Computed values

## monoclinic Bi1 S1 Sb1 Se2 (space group P2/m, No. 10)
r2SCAN+D3(BJ) results
volume of the conventional unit cell (Z = 2): 270.8 Å³

## orthorhombic Ca1 Mg1 Se4 Zn2 (space group Amm2, No. 38)
PBEsol results
volume of the conventional unit cell: 439.1 Å³
number of formula units Z: 2

## rhombohedral ordered W0.8Mo0.2 (space group R-3m, No. 166)
PET-OMAD-S (machine-learned potential) results
volume of the conventional unit cell (hexagonal axes): 234.5 Å³
number of atoms in the cell: 15

## In6N5P (space group Cm)
GFN1-xTB (tight binding) results
volume of the conventional unit cell: 451.6 Å³
number of formula units Z: 2